Within DFT-PBEsol, cadmium at the indium position (Cd$_{\mathrm{In}}$) (site 4 of 4) in a sheet of ordered InSe$_{0.75}$S$_{0.25}$ (12.5% Cd) is found to have a distance between the outermost atomic planes of 5.346 Å, a ⟨d$_{NN}$⟩ (dopant site, 4-fold coordination) of 2.657 Å and an areal strain based on area per atom of 2.609 %.